{"formula": "LaAgW2O8", "sg": "P-1", "xc": "HSE", "calculated minimum vertical gap between the valence and conduction bands [eV]": 3.47, "calculated band gap including spin-orbit coupling [eV]": 3.10, "calculated direct band gap with SOC [eV]": 3.43}
{"formula": "D019 WIr3", "xc": "r²SCAN", "plasma frequency ωp [eV]": 4.76, "√⟨v_F²⟩ [×10⁵ m/s]": 4.95, "ρ0λ product [×10⁻¹⁶ Ω m²]": 11.5, "lowest plasma frequency ωp [eV]": 4.63, "maximum Drude plasma frequency [eV]": 4.83, "ρλ along the most favorable axis [×10⁻¹⁶ Ω m²]": 11.3}